Calculated properties

| compound | symmetry | theory | result |
|---|---|---|---|
| monoclinic Ag2B2SeS3 | C2, monoclinic | r²SCAN | 4d orbital population per Ag atom (occupied states) 9.9; normalized first moment of the occupied Ag 4d projected density of states about the VBM -3.38 eV; 2p orbital population per B atom (occupied states) 2.3; 4p orbital population per Se atom (occupied states) 4.4; normalized first moment of the occupied Se 4p projected density of states about the VBM -3.17 eV; 3p orbital population per S atom (occupied states) 4.4 |
| orthorhombic ZrK2Se3 | Cmcm, orthorhombic | r2SCAN+rVV10 | 3p orbital population per K atom (occupied states) 6.0; normalized first moment of the occupied K 3p projected density of states about the VBM -13.67 eV; 4d orbital population per Zr atom (occupied states) 2.7; 4p orbital population per Se atom (occupied states) 4.8; normalized first moment of the occupied Se 4p projected density of states about the VBM -1.82 eV |
| tetragonal Sn4ZnCu3Ca2 | P-4m2, tetragonal | r²SCAN | 5p orbital population per Sn atom (occupied states) 3.5; centre of gravity of the occupied Sn 5p states with respect to the Fermi energy -2.83 eV |
| monoclinic Sr3UO6 (tristrontium uranate) | P21/c, monoclinic | r²SCAN | 6d orbital population per U atom (occupied states) 1.8; normalized first moment of the occupied U 6d projected density of states about the VBM -2.78 eV; 5f orbital population per U atom (occupied states) 2.4; normalized first moment of the occupied U 5f projected density of states about the VBM -1.54 eV; 2p orbital population per O atom (occupied states) 4.9; normalized first moment of the occupied O 2p projected density of states about the VBM -1.58 eV |
| monoclinic V2OF5 | Pc, monoclinic | r2SCAN+U | 3d orbital population per V atom (occupied states) 2.9; normalized first moment of the occupied V 3d projected density of states about the VBM -3.14 eV; 2p orbital population per O atom (occupied states) 4.6; normalized first moment of the occupied O 2p projected density of states about the VBM -3.78 eV; 2p orbital population per F atom (occupied states) 5.6; normalized first moment of the occupied F 2p projected density of states about the VBM -4.99 eV |
| triclinic V3Ba2HP6O22 | P-1, triclinic | r2SCAN+U | 5p orbital population per Ba atom (occupied states) 6.0; normalized first moment of the occupied Ba 5p projected density of states about the VBM -12.10 eV; 3d orbital population per V atom (occupied states) 3.0; normalized first moment of the occupied V 3d projected density of states about the VBM -2.36 eV; 1s orbital population per H atom (occupied states) 0.4; normalized first moment of the occupied H 1s projected density of states about the VBM -9.62 eV |
| MnPaTiO6 | C2/c | r2SCAN+U | 3d orbital population per Mn atom (occupied states) 4.9; normalized first moment of the occupied Mn 3d projected density of states about the VBM -3.55 eV; 6d orbital population per Pa atom (occupied states) 1.5; normalized first moment of the occupied Pa 6d projected density of states about the VBM -3.61 eV; 5f orbital population per Pa atom (occupied states) 1.5; normalized first moment of the occupied Pa 5f projected density of states about the VBM -1.97 eV |
| triclinic C7H8ClCuN3O2 | P-1, triclinic | r2SCAN+rVV10 | 2p orbital population per N atom (occupied states) 3.6; normalized first moment of the occupied N 2p projected density of states about the VBM -5.48 eV; 1s orbital population per H atom (occupied states) 0.7; normalized first moment of the occupied H 1s projected density of states about the VBM -6.29 eV; 3p orbital population per Cl atom (occupied states) 5.6; normalized first moment of the occupied Cl 3p projected density of states about the VBM -2.03 eV |
| monoclinic HfSc2Y | C2/m, monoclinic | r²SCAN | 4d orbital population per Y atom (occupied states) 2.2; centre of gravity of the occupied Y 4d states with respect to the Fermi energy -1.04 eV; 3d orbital population per Sc atom (occupied states) 1.7; centre of gravity of the occupied Sc 3d states with respect to the Fermi energy -0.97 eV; 5d orbital population per Hf atom (occupied states) 3.2; centre of gravity of the occupied Hf 5d states with respect to the Fermi energy -1.22 eV |
| tetragonal Zn5Ca2Ge3 | P-4m2, tetragonal | r²SCAN | 3d orbital population per Zn atom (occupied states) 10; centre of gravity of the occupied Zn 3d states with respect to the Fermi energy -7.50 eV; 4s orbital population per Ge atom (occupied states) 1.6; centre of gravity of the occupied Ge 4s states with respect to the Fermi energy -8.75 eV; 4p orbital population per Ge atom (occupied states) 3.3; centre of gravity of the occupied Ge 4p states with respect to the Fermi energy -3.68 eV |
| cubic La4Ge3 | I-43d, cubic | r²SCAN | 4p orbital population per Ge atom (occupied states) 3.0; centre of gravity of the occupied Ge 4p states with respect to the Fermi energy -1.45 eV |
| K3Np2ZrS6 | C2/m | r2SCAN+rVV10 | 3p orbital population per K atom (occupied states) 6.0; centre of gravity of the occupied K 3p states with respect to the Fermi energy -15.20 eV; 6d orbital population per Np atom (occupied states) 2.0; 5f orbital population per Np atom (occupied states) 4.2; centre of gravity of the occupied Np 5f states with respect to the Fermi energy -1.16 eV; 4d orbital population per Zr atom (occupied states) 2.7 |